1. MnFePdSi (F-43m): PET-OMat-S (machine-learned potential) cell volume (Z = 4) 202.6 Å³
2. Hf₃Ti₃GeSi₂ (P-62m): LDA unit-cell volume (9 atoms) 148.7 Å³, volume per atom 16.52 Å³
3. CrTa₂Te₆ (P-1): r2SCAN+rVV10 volume of the conventional unit cell 1005 Å³, number of atoms in the cell 36, volume per atom 27.92 Å³
4. GaAl₄As₂P₃ (I-4m2): TM unit-cell volume 422.8 Å³, number of formula units Z 2